Computed values

formula; space group; method; result
W5Si3-type Cr5Si3; -; r²SCAN; "mean Bader basin volume (Cr) 10.7 Å³; mean Bader basin volume (Si) 14.8 Å³"
CeTeSe; Immm; r2SCAN+rVV10; "mean Bader basin volume (Ce) 20.8 Å³; mean Bader basin volume (Te) 35.6 Å³; mean Bader basin volume (Se) 31.9 Å³"
TlTm(SO4)2; C2/m; r²SCAN; "mean Bader basin volume (Tl) 31.7 Å³; mean Bader basin volume (Tm) 12.3 Å³; mean Bader basin volume (S) 3.5 Å³; mean Bader basin volume (O) 17.1 Å³"
Ca2NiCuP2; P-6m2; r²SCAN; "mean Bader basin volume (Ca) 13.2 Å³; mean Bader basin volume (Ni) 16.6 Å³; mean Bader basin volume (Cu) 16.1 Å³; mean Bader basin volume (P) 24.6 Å³"